First-principles data

Q: What does HSE06+D3 give for CaHfGe2Se6 (R3)?
A: The conventional cell volume (hexagonal axes, Z = 3) is 747.0 Å³ and the volume per atom is 24.90 Å³.

Task: estimate the PBEsol result for NiCu2 (Fmmm).
Answer: conventional cell volume 132.3 Å³ and number of atoms in the cell 12

Task: estimate the r2SCAN result for Y3RuZn3Ge2 (P-62m).
Answer: unit cell volume 174.8 Å³, number of atoms in the cell 9 and volume per atom 19.43 Å³

Task: estimate the revPBE+D3 result for Be2C (Fm-3m).
Answer: volume of the conventional unit cell (Z = 4) 76.32 Å³

Q: What does r2SCAN give for GaAl5Sb6 (P3m1)?
A: The cell volume (12 atoms) is 353.4 Å³ and the volume per atom is 29.45 Å³.

Q: What does r2SCAN+rVV10 give for Mg5TeSe4 (P3m1)?
A: The unit cell volume (20 atoms) is 548.2 Å³ and the volume per atom is 27.41 Å³.

Q: What does mBEEF give for SrPtP (P-6m2)?
A: The unit cell volume (Z = 1) is 66.04 Å³ and the volume per atom is 22.01 Å³.

Task: estimate the r2SCAN result for ZrTiN (C2/m).
Answer: cell volume V (Z = 4) 172.8 Å³

Q: What does PBE give for chalcopyrite copper indium diselenide (I-42d)?
A: The volume of the unit cell is 405.7 Å³ and the number of atoms in the cell is 16.

Task: estimate the r2SCAN result for alpha-CoV2O6 (C2/m).
Answer: conventional cell volume 201.4 Å³ and number of formula units Z 2

Q: What does r2SCAN give for Hg2SiSe4 (P-42m)?
A: The volume of the unit cell is 193.2 Å³, the number of atoms in the cell is 7 and the volume per atom is 27.60 Å³.

Q: What does PET-MAD-S 1.6 (machine-learned potential) give for CsKTaBr4I2 (I-4m2)?
A: The cell volume V is 658.1 Å³ and the number of atoms in the cell is 18.